DFT results

When HfMoGe [#62] (+0.5% uniaxial strain along [010]) is calculated with HSE06, the density of states within about 0.4 eV of the Fermi level is 0.325 states/eV per atom, the energy relative to the unstrained cell is 0.170 meV/atom and the uniaxial stress, positive in tension is 0.730 GPa.